First-principles data

NbVO4F2 in P63/mmc | r2SCAN+rVV10 | net magnetic moment per f.u.: 0.00 μB
IF3 in Pnma | r2SCAN+D4 | net magnetic moment per f.u.: 0.00 μB
Ni3Cr2S6 in P-31m | r2SCAN+rVV10 | net magnetic moment per f.u.: 0.00 μB
CsRbCuBr4 in P21, monoclinic | r2SCAN+U+rVV10 | net magnetic moment per f.u.: 0.00 μB
GdCdSbO in P4/nmm, tetragonal | r2SCAN | net magnetic moment per f.u.: 0.00 μB
Be2BrCl3 in C2 | HSE06 | net magnetic moment per f.u.: 0.00 μB
C3H4O2Se in P1, triclinic | r2SCAN+D4 | net magnetic moment per f.u.: 0.00 μB
MnNiTe2 in R3m, rhombohedral | rev-vdW-DF2 (remark: another spin order may be lower) | net magnetic moment per f.u.: 3.36 μB
Gd6As2PSb3 in C2/m, monoclinic | HSE06 (remark: another spin order may be lower) | net magnetic moment per f.u.: 42.05 μB
Y2Sc2C in P-3m1, trigonal | r2SCAN | net magnetic moment per f.u.: 0.00 μB
TaFe6Al in P4/mmm, tetragonal | PBEsol (remark: another spin order may be lower) | net magnetic moment per f.u.: 11.35 μB
YTiSeS in P63mc, hexagonal | PBE | net magnetic moment per f.u.: 0.00 μB
LiCu2Si in Fm-3m, cubic | r2SCAN | net magnetic moment per f.u.: 0.00 μB
NbCo3 in Fmmm, orthorhombic | PBEsol+SOC (remark: another spin order may be lower) | net magnetic moment per f.u.: 2.25 μB
Au7In8Se16I in Pmm2, orthorhombic | HSEsol | net magnetic moment per f.u.: 0.00 μB
chromium sulfide chloride in Pmmn, orthorhombic | r2SCAN+rVV10 (remark: the magnetic order is undecided) | net magnetic moment per f.u.: 3.0 μB
Fe2MoSi in P4/mmm | r2SCAN | net magnetic moment per f.u.: 0.00 μB
AgSnCrSe3 in Cmcm, orthorhombic | HSE06 (remark: other calculations of this phase find no net moment) | net magnetic moment per f.u.: 3.0 μB
Ni5SnTe2 in I4/mmm, tetragonal | r2SCAN+rVV10 | net magnetic moment per f.u.: 0.00 μB
Cu2FeSiS4 in I-42m, tetragonal | rMS-RPBEl (remark: not the ground state) | net magnetic moment per f.u.: 4.0 μB
LaFeO3 in Pm-3m | TPSS (remark: another spin order may be lower) | net magnetic moment per f.u.: 2.60 μB
BiInSe2S in Pnma, orthorhombic | r2SCAN+rVV10 | net magnetic moment per f.u.: 0.00 μB
Nd2Te in I4/mmm | r2SCAN+rVV10 (remark: 4f moments left out) | net magnetic moment per f.u.: 0.00 μB
Ba2BiO4 in I4/mmm, tetragonal | r2SCAN | net magnetic moment per f.u.: 0.00 μB